Calculated properties

A nitrogen substitutional on oxygen (N_O) in α-Bi₂O₃ (4e position (0.28, 0.2, 0.21), grown under conditions most conducive to this defect) was studied in r²SCAN with HSE06 band edges, where its formation energy (charge +3, Fermi level at VBM) equals 0.52 eV, its formation energy (charge +2, Fermi level at VBM) equals 1.53 eV, its formation energy (charge 0, Fermi level at VBM) equals 3.36 eV and its formation energy (charge -1, Fermi level at VBM) equals 4.32 eV.
Within r²SCAN with HSE06 band edges, an oxygen interstitial (Oᵢ) in ordered Hf₀.₇₅Ti₀.₂₅O₂ [P-1] (in the growth regime where the defect forms most readily) is found to have a formation energy (charge +1, Fermi level at VBM) of 1.76 eV, a formation energy (charge 0, Fermi level at VBM) of 2.89 eV, a formation energy (charge -1, Fermi level at VBM) of 5.34 eV and a formation energy (charge -2, Fermi level at VBM) of 7.31 eV.
Within r²SCAN with HSE06 band edges, a vacancy on the hafnium sublattice (V_Hf) in Ca₂Hf₇O₁₆ [R-3] (Wyckoff position 18f (0.0, 0.37, 0.89), at the chemical potential limit most favorable to the defect) is found to have a formation energy (charge 0, Fermi level at VBM) of 5.93 eV, a formation energy (charge -1, Fermi level at VBM) of 7.62 eV, a formation energy (charge -2, Fermi level at VBM) of 9.92 eV and a formation energy (charge -3, Fermi level at VBM) of 10.99 eV.
F on O's site in CaAlTaO5 [C2/c] (site 4e at 0 0.07 0.25, in the growth that favours it most) was studied in r²SCAN with HSE06 band edges (remark: further charges may be stable), where its formation energy (charge +1, Fermi level at VBM) equals -3.56 eV, its formation energy (charge 0, Fermi level at VBM) equals 1.16 eV and its formation energy (charge -1, Fermi level at VBM) equals 7.17 eV.
A chlorine substitutional on oxygen (Cl_O) in norsethite BaMg(CO₃)₂ [R-3c] (in the growth regime where the defect forms most readily) was studied in r²SCAN with HSE06 band edges (remark: further charges may be stable), where its formation energy (charge +1, Fermi level at VBM) equals 0.07 eV, its formation energy (charge 0, Fermi level at VBM) equals 3.56 eV and its formation energy (charge -1, Fermi level at VBM) equals 7.06 eV.
Within r²SCAN+rVV10 with HSE06 band edges, a neodymium substitutional on strontium (Nd_Sr) in rock-salt SrSe [Fm-3m] (in the growth regime where the defect forms most readily) (remark: further charges may be stable) is found to have a formation energy (charge +1, Fermi level at VBM) of -2.30 eV and a formation energy (charge 0, Fermi level at VBM) of 0.71 eV.
Within r²SCAN with HSE06 band edges, a cobalt substitutional on aluminum (Co_Al) in kappa-Al₂O₃ (4a site (0.18, 0.66, 0.01), most favorable growth conditions for the defect) is found to have a formation energy (charge -1, Fermi level at VBM) of 3.83 eV and a formation energy (charge -2, Fermi level at VBM) of 9.89 eV.
Within r²SCAN with HSE06 band edges, an aluminum substitutional on magnesium (Al_Mg) in MgSn₂O₅ [Cmcm] (in the growth regime where the defect forms most readily) is found to have a formation energy (charge +1, Fermi level at VBM) of -2.36 eV and a formation energy (charge 0, Fermi level at VBM) of 1.19 eV.
Within r²SCAN with HSE06 band edges, an interstitial hydrogen atom (Hᵢ) in Ba₅Bi₂O₁₀ [Cc] (assuming phase equilibrium with the bulk decomposition products) (remark: further charges may be stable) is found to have a formation energy (charge +1, Fermi level at VBM) of -1.75 eV and a formation energy (charge -1, Fermi level at VBM) of 2.42 eV.
A chromium substitutional on germanium (Cr_Ge) in CaGe₄O₉ [C2] (Wyckoff position 4c at (0.22, 0.29, 0.32), growth conditions giving the defect its lowest formation energy) was studied in r²SCAN with HSE06 band edges, where its formation energy (charge +3, Fermi level at VBM) equals -3.11 eV, its formation energy (charge +2, Fermi level at VBM) equals -3.58 eV and its formation energy (charge -1, Fermi level at VBM) equals 5.15 eV.
A nitrogen substitutional on selenium (N_Se) in RuSe₂ [Pa-3] (in the growth regime where the defect forms most readily) was studied in r²SCAN with HSE06 band edges (remark: further charges may be stable), where its formation energy (charge +3, Fermi level at VBM) equals 1.65 eV, its formation energy (charge +2, Fermi level at VBM) equals 2.18 eV, its formation energy (charge +1, Fermi level at VBM) equals 2.93 eV, its formation energy (charge 0, Fermi level at VBM) equals 4.05 eV and its formation energy (charge -1, Fermi level at VBM) equals 5.03 eV.
A vacancy on the hydrogen sublattice (V_H) in LiZn(CO₃)(OH) [Pmn2₁] (in the growth regime where the defect forms most readily) was studied in r²SCAN with HSE06 band edges, where its formation energy (charge 0, Fermi level at VBM) equals 2.00 eV and its formation energy (charge -1, Fermi level at VBM) equals 4.30 eV.